DFT results

At the PBEsol+D3(BJ) level, LuAlH6 [Fm-3m] (remark: doubtful) shows a directional harmonic mean hole mass ⟨1/m_h*⟩⁻¹ of 0.615 m0.

According to HSE06 + spin-orbit coupling, free holes in ordered Mg0.5Zn0.5Se [P-4m2] has a Seebeck coefficient α for a doping density of 1e+18/cm³ at 300 K of 543 μV K⁻¹, a Seebeck coefficient α for a doping density of 1e+19/cm³ at 300 K of 346 μV K⁻¹, a Seebeck coefficient α for a doping density of 1e+20/cm³ at 300 K of 165 μV K⁻¹ and a Seebeck coefficient α for a doping density of 1e+21/cm³ at 300 K of 55 μV K⁻¹.

According to r2SCAN+rVV10, the tetragonal CdGeAs2(110)/tetragonal AgAlSe2(110) interface has an interface separation work (W_sep) of 1.17 J/m2, a smallest atom-to-atom distance between the two slabs of 2.41 Å and a dipole at the interface of -0.21 eV.

According to HSE06 + spin-orbit coupling, free holes in SrTa2O6 [P4/mmm] has a largest ratio of power factor to scattering time at 300 K of 25 ×10¹⁰ W/(m K² s), a largest ratio of power factor to scattering time at 600 K of 51 ×10¹⁰ W/(m K² s) and a largest ratio of power factor to scattering time at 900 K of 69 ×10¹⁰ W/(m K² s).

At the DFT-LDA level, Ga2AlB3N6 [P-62m] (remark: doubtful: it includes the strain energy of another functional's geometry) shows a formation enthalpy of -0.08 eV per atom.

According to r2SCAN+rVV10, C34H20 [C2] has a m_e* (9° from [10−1]) of 3.9 m0 and a m_e* (19° from [101]) of 6.3 m0.

At the r²SCAN level, Tb2OSeF2 [P63/m] shows a pressure shift rate of the highest-frequency vibrational mode of 4.0 cm-1/GPa, a Grueneisen coefficient of the highest-lying vibrational mode of 0.72, a lowest mode gamma of vibrations at 50 cm-1 or higher of 0.5 and an elastic bulk modulus of 99 GPa.

At the r²SCAN level, Pt2RhS4 [Imma] shows a minimum Pt–S interatomic distance of 2.32 Å and a minimum Rh–S interatomic distance of 2.37 Å.

According to TASK, CH2ClI [Pna21] (remark: doubtful) has a conduction-band effective mass of 2.02 m0.

According to r2SCAN+rVV10, Rb2TlAgBr6 [P21/c] has a formation enthalpy of -1.17 eV per atom.

According to r2SCAN+rVV10, Ba2TiSe5 [P21/c] has a hole effective mass at 2° from the a axis of 1.0 m0, a b-axis hole effective mass of 1.3 m0 and a hole effective mass at 2 degrees from the direction perpendicular to the ab plane of 20 m0.

According to r2SCAN+rVV10, K2Sc2PaS6 [C2/m] has an energy separation between the spin-up and spin-down valence band maxima of 2.23 eV and a width of the fully spin-polarized energy window above the CBM of 0.09 eV.

At the HSE level, BeCr2PaO6 [P1] shows a largest unsigned sphere-projected magnetic moment among chromium sites of 3.03 μB.

According to HSE, Sr2PtZn [R3m] has a formation enthalpy of -0.63 eV per atom.

At the r²SCAN level, Na2In2B2P4O16(OH)2 [P21/c] shows a ratio of bulk modulus to shear modulus of 1.78, a longitudinal sound velocity of 5.81 km/s, a sound velocity v_T (shear mode) of 3.29 km/s, an average sound velocity of 3.66 km/s, a Debye temperature of 488 K and a glass limit of κ_lat of 1.4 W m⁻¹ K⁻¹.

According to AMSET without the carriers' screening of phonons (r2SCAN's bands fitted to HSE06's, with spin-orbit coupling), CaPbSe2 [P4/mmm] has a polar optical phonon (POP) fraction of intrinsic hole scattering at 300 K of 100 %, an AMSET electrical conductivity at 300 K for a hole concentration of 10¹⁹ cm⁻³ of 392 S/cm and a hole drift mobility μ computed using AMSET at a carrier density of 10¹⁹ cm⁻³ and 300 K of 245 cm² V⁻¹ s⁻¹.

According to r²SCAN, Pd2Pt4Ag [C2/m] has an abs. cross section per particle volume (small sphere in water, 400–700 nm) of 13 μm²/μm³ and an abs. cross section per particle volume (small sphere in water, 700–1350 nm) of 2.3 μm²/μm³.

At the r2SCAN + spin-orbit coupling level, C2H8I3NSn [Pna21] shows a spin splitting of the valence band of 0.00 meV and a SOC-induced conduction-band spin splitting of 10 meV.

At the r²SCAN level, Sr2Pd3Zn6 [P-62m] shows a number of electrons in occupied 4d states per Pd atom of 9.7, a normalized first moment of the occupied Pd 4d projected density of states about E_F of -3.08 eV, a number of electrons in occupied 3d states per Zn atom of 10 and a normalized first moment of the occupied Zn 3d projected density of states about E_F of -7.42 eV.

At the HSE level, Na4Ga3Ge3O12Cl [P-43n] shows a computed energy gap of 5.46 eV.

According to GGA-PBEsol, D019 Fe3Ga (+0.8% biaxial strain in the (10-10) plane) has a net magnetic moment μ of 1.61 μB per atom.

According to HSE06 + spin-orbit coupling, free holes in CaB2S3O13 [P21/m] (remark: The holes are so heavy that they may hop rather than move in bands, which the calculation assumes) has a largest ratio of power factor to scattering time at 300 K of 7.9 ×10¹⁰ W/(m K² s).

At the r2SCAN shifted to the HSE06 gap level, Sr3Ir2O9 [R-3c] shows a refractive index at 589 nm (E ⊥ c) of 2.91 and a refractive index at 589 nm for light polarized along c of 3.28.

According to r2SCAN+rVV10, BaB2Te2S6 [P-1] has an energy above the hull (EAH) of 119 meV atom⁻¹, an E_coh of 4.11 eV per atom, a theoretical density of 3.43 g/cm³ and an E_form (SOC) of -0.631 eV per atom.

According to PET-OMat-S (machine-learned potential), WMo6 [R-3m] has a softest optical mode frequency at q = 0 (negative if unstable) of 145.4 cm⁻¹.

At the r2SCAN+rVV10 level, Li2CdGeS4 [Pmn21] shows a weighted surface energy of the Wulff shape of 0.495 J/m2 and a 5 nm particle formation energy of -0.904 eV per atom.

At the r²SCAN level, Ti12PdZn3 [P4/mmm] shows a theoretical density of 5.61 g/cm³.

At the r²SCAN level, ZnInAlS4 [I-4] (remark: without LO-TO splitting) shows a highest Γ-point phonon frequency of 446 cm⁻¹.

At the r²SCAN level, Ba3Sr4Sn4 [Immm] shows a main component V_zz of the EFG tensor at Sr of 2.98 ×10²¹ V/m², an EFG asymmetry parameter η at the Sr site of 0.94, a modulus of the strontium nuclear quadrupole coupling e²Qq/h of 21.9 MHz and a highest Sr NQR frequency of 3.38 MHz.

According to HSE06 + spin-orbit coupling, holes in InNbO3 [R-3] has a largest ratio of power factor to scattering time at 300 K of 3.0 ×10¹⁰ W/(m K² s), a largest ratio of power factor to scattering time at 600 K of 8.2 ×10¹⁰ W/(m K² s) and a largest ratio of power factor to scattering time at 900 K of 14 ×10¹⁰ W/(m K² s).

At the r²SCAN level, a (101)-oriented CuCdGaS3 surface [C2221] shows a valence band maximum below the vacuum level of 5.48 eV.

According to r2SCAN+rVV10, HgPSeS2 [P-1] has a hole effective mass at 18° from the a axis of 0.56 m0, a hole mass m_h at 22 degrees from [01−1] of 1.2 m0 and an effective mass of holes at 14° to the ac-plane normal of 2.2 m0.